Computed values

NiScF6 [R-3], at a temperature of 300 K / r2SCAN+U / size of cubic forces relative to harmonic forces in per cent for classical thermal motion: 20 / 4ph percentage of the scattering rate of heat-carrying modes: 13 / coherences' conductivity κ_C as a percentage of total lattice thermal conductivity: 9
Ni7PtSi8 [P-1], at a temperature of 600 K / r2SCAN / size of cubic forces relative to harmonic forces in per cent for classical thermal motion: 25 / 4ph percentage of the scattering rate of heat-carrying modes: 4
L12 Mn3Ir, at a temperature of 300 K / r2SCAN (remark: These force constants put the top of the spectrum at 283 cm⁻¹, where frozen waves give 303, so the fit is doubtful) / size of cubic forces relative to harmonic forces in per cent for classical thermal motion: 13 / 4ph percentage of the scattering rate of heat-carrying modes: 6 / coherences' conductivity κ_C as a percentage of total lattice thermal conductivity: 2
CuInAl4S8 [R3m], at a temperature of 300 K / r2SCAN / size of cubic forces relative to harmonic forces in per cent for classical thermal motion: 17 / 4ph percentage of the scattering rate of heat-carrying modes: 6 / coherences' conductivity κ_C as a percentage of total lattice thermal conductivity: 7
LiBa2B5O10 [P21/m], at a temperature of 600 K / r2SCAN / size of cubic forces relative to harmonic forces in per cent for classical thermal motion: 18 / 4ph percentage of the scattering rate of heat-carrying modes: 21 / coherences' conductivity κ_C as a percentage of total lattice thermal conductivity: 37
Ca2MgO3 [P-3m1], at a temperature of 300 K / r2SCAN / size of cubic forces relative to harmonic forces in per cent for classical thermal motion: 13 / 4ph percentage of the scattering rate of heat-carrying modes: 12 / coherences' conductivity κ_C as a percentage of total lattice thermal conductivity: 3
MgZnGeO4 [P4122], at a temperature of 600 K / r2SCAN / size of cubic forces relative to harmonic forces in per cent for classical thermal motion: 20 / 4ph percentage of the scattering rate of heat-carrying modes: 6 / coherences' conductivity κ_C as a percentage of total lattice thermal conductivity: 11
Y6IrO12 [R-3], at a temperature of 600 K / r2SCAN / size of cubic forces relative to harmonic forces in per cent for classical thermal motion: 20 / 4ph percentage of the scattering rate of heat-carrying modes: 12 / coherences' conductivity κ_C as a percentage of total lattice thermal conductivity: 23
calcium pyroniobate [C2/m], at a temperature of 600 K / r2SCAN / size of cubic forces relative to harmonic forces in per cent for classical thermal motion: 21 / 4ph percentage of the scattering rate of heat-carrying modes: 21 / coherences' conductivity κ_C as a percentage of total lattice thermal conductivity: 24
FeV2Se4 [Cm], at a temperature of 600 K / r2SCAN / size of cubic forces relative to harmonic forces in per cent for classical thermal motion: 25 / 4ph percentage of the scattering rate of heat-carrying modes: 13 / coherences' conductivity κ_C as a percentage of total lattice thermal conductivity: 15
Co2B2O5 [P-1], at 300 K / r2SCAN+U / size of cubic forces relative to harmonic forces in per cent for classical thermal motion: 13 / 4ph percentage of the scattering rate of heat-carrying modes: 9 / coherences' conductivity κ_C as a percentage of total lattice thermal conductivity: 7
pyrochlore Nd2Pt2O7, at a temperature of 300 K / r2SCAN / size of cubic forces relative to harmonic forces in per cent for classical thermal motion: 13 / 4ph percentage of the scattering rate of heat-carrying modes: 6 / coherences' conductivity κ_C as a percentage of total lattice thermal conductivity: 3
MgGeB2O6 [C2/c], at a temperature of 600 K / r2SCAN / size of cubic forces relative to harmonic forces in per cent for classical thermal motion: 16 / 4ph percentage of the scattering rate of heat-carrying modes: 6 / coherences' conductivity κ_C as a percentage of total lattice thermal conductivity: 15
MnInAlSe4 [I-4], at a temperature of 300 K / r2SCAN+rVV10 / size of cubic forces relative to harmonic forces in per cent for classical thermal motion: 20 / 4ph percentage of the scattering rate of heat-carrying modes: 11 / coherences' conductivity κ_C as a percentage of total lattice thermal conductivity: 1
ScSbO4 [Cmmm], at 600 K / r2SCAN / size of cubic forces relative to harmonic forces in per cent for classical thermal motion: 18 / 4ph percentage of the scattering rate of heat-carrying modes: 7 / coherences' conductivity κ_C as a percentage of total lattice thermal conductivity: 3
HgCd3Te4 [P-43m], at a temperature of 300 K / r2SCAN+rVV10 / size of cubic forces relative to harmonic forces in per cent for classical thermal motion: 25 / 4ph percentage of the scattering rate of heat-carrying modes: 39 / coherences' conductivity κ_C as a percentage of total lattice thermal conductivity: 8
Li3GdP2 [P-3m1], at a temperature of 600 K / r2SCAN / size of cubic forces relative to harmonic forces in per cent for classical thermal motion: 26 / 4ph percentage of the scattering rate of heat-carrying modes: 14 / coherences' conductivity κ_C as a percentage of total lattice thermal conductivity: 18
molybdenum pentoxide [Pmmn], at a temperature of 300 K / r2SCAN+U+rVV10 / size of cubic forces relative to harmonic forces in per cent for classical thermal motion: 15 / 4ph percentage of the scattering rate of heat-carrying modes: 7 / coherences' conductivity κ_C as a percentage of total lattice thermal conductivity: 2
Mg2FeSbO6 [R3], at a temperature of 300 K / r2SCAN+U / size of cubic forces relative to harmonic forces in per cent for classical thermal motion: 14 / 4ph percentage of the scattering rate of heat-carrying modes: 3 / coherences' conductivity κ_C as a percentage of total lattice thermal conductivity: 2
Sr2InSbO6 [P21/c], at a temperature of 300 K / r2SCAN / size of cubic forces relative to harmonic forces in per cent for classical thermal motion: 15 / 4ph percentage of the scattering rate of heat-carrying modes: 10 / coherences' conductivity κ_C as a percentage of total lattice thermal conductivity: 12
MgFeP4O12 [C2/c], at 300 K / r2SCAN+U / size of cubic forces relative to harmonic forces in per cent for classical thermal motion: 13
La4MnSi3O13 [P63], at 600 K / r2SCAN+U / size of cubic forces relative to harmonic forces in per cent for classical thermal motion: 20 / 4ph percentage of the scattering rate of heat-carrying modes: 14 / coherences' conductivity κ_C as a percentage of total lattice thermal conductivity: 52
Ce3MnGaS7 [P63], at a temperature of 300 K / r2SCAN / size of cubic forces relative to harmonic forces in per cent for classical thermal motion: 18 / 4ph percentage of the scattering rate of heat-carrying modes: 5 / coherences' conductivity κ_C as a percentage of total lattice thermal conductivity: 13
anhydrite II (calcium sulfate), at a temperature of 600 K / r2SCAN / size of cubic forces relative to harmonic forces in per cent for classical thermal motion: 18
SrMnO3 [Pm-3m], at 300 K / r2SCAN+U / size of cubic forces relative to harmonic forces in per cent for classical thermal motion: 15 / 4ph percentage of the scattering rate of heat-carrying modes: 13 / coherences' conductivity κ_C as a percentage of total lattice thermal conductivity: 7
Na3ScBr6 [P-31c], at a temperature of 300 K / r2SCAN+rVV10 / size of cubic forces relative to harmonic forces in per cent for classical thermal motion: 28 / 4ph percentage of the scattering rate of heat-carrying modes: 18 / coherences' conductivity κ_C as a percentage of total lattice thermal conductivity: 29
L10 iron platinum [P4/mmm], at a temperature of 600 K / r2SCAN / size of cubic forces relative to harmonic forces in per cent for classical thermal motion: 22 / 4ph percentage of the scattering rate of heat-carrying modes: 14 / coherences' conductivity κ_C as a percentage of total lattice thermal conductivity: 2
Sr2Cu2US5 [C2/m], at 300 K / r2SCAN / size of cubic forces relative to harmonic forces in per cent for classical thermal motion: 22 / 4ph percentage of the scattering rate of heat-carrying modes: 10 / coherences' conductivity κ_C as a percentage of total lattice thermal conductivity: 8
face-centered cubic rhodium, at a temperature of 300 K / r2SCAN / size of cubic forces relative to harmonic forces in per cent for classical thermal motion: 15 / 4ph percentage of the scattering rate of heat-carrying modes: 31 / coherences' conductivity κ_C as a percentage of total lattice thermal conductivity: 0.00
AgCuVO4 [Pnma], at a temperature of 300 K / r2SCAN / size of cubic forces relative to harmonic forces in per cent for classical thermal motion: 17 / 4ph percentage of the scattering rate of heat-carrying modes: 21 / coherences' conductivity κ_C as a percentage of total lattice thermal conductivity: 26
ZnMnGeO4 [Pnma], at a temperature of 300 K / r2SCAN+U / size of cubic forces relative to harmonic forces in per cent for classical thermal motion: 16 / 4ph percentage of the scattering rate of heat-carrying modes: 12 / coherences' conductivity κ_C as a percentage of total lattice thermal conductivity: 16
K2LaBiTe4 [P2/m], at a temperature of 300 K / r2SCAN+rVV10 / size of cubic forces relative to harmonic forces in per cent for classical thermal motion: 23 / 4ph percentage of the scattering rate of heat-carrying modes: 11 / coherences' conductivity κ_C as a percentage of total lattice thermal conductivity: 10